Calculated properties

Q: What does r2SCAN+rVV10 give for VNiCl4I2 (C2/m)?
A: The ⟨d⟩ from the Ni site to its 4 NNs is 2.340 angstrom.

Q: What does r²SCAN give for monoclinic Cu$_2$NiSiSe$_2$Te$_2$ (C2)?
A: The ⟨d⟩ from the Ni site to its 4 NNs is 2.406 angstrom.